Computed values

1. Nb2GaC MAX phase (P63/mmc), Cd substituting for Ga, 1 in 8: HSE06 ΔE_sub 1.13 eV
2. triclinic Si3C2Ge (P1), substitutional In impurity at the Si site (In_Si) (site 1 of 6), 1/12 substitution: PBEsol (remark: doubtful: two programs disagree under PBEsol) ΔE_sub 2.08 eV
3. Ag2In2SiS6 (Cc), Ga substituting for Si, 1 in 4: MACE-MPA-0 (machine-learned potential) ΔE_sub 0.81 eV
4. RbZn2BO3Br2 (R32), Se substituting for Br, 1 in 8: LDA (remark: doubtful: it includes the strain energy of another functional's geometry) ΔE_sub 3.14 eV
5. rhombohedral La6Ir2CoAu (R3), substitutional Pd impurity at the Au site (Pd_Au), 1/4 substitution: PBEsol ΔE_sub -0.08 eV
6. Mg3Y3AgCuZn (P3), In substituting for Zn, 1 in 6: r²SCAN ΔE_sub -0.52 eV
7. triclinic MgNb4O10 (P1), substitutional Ti impurity at the Nb site (Ti_Nb) (site 4 of 4), 1/8 substitution: PET-OMAD-S (machine-learned potential) ΔE_sub -1.32 eV
8. romarchite (tin monoxide), substitutional Hf impurity at the Sn site (Hf_Sn), 1/16 substitution: PET-OMAD-S (machine-learned potential) (remark: doubtful: it includes the strain energy of another functional's geometry) ΔE_sub -1.69 eV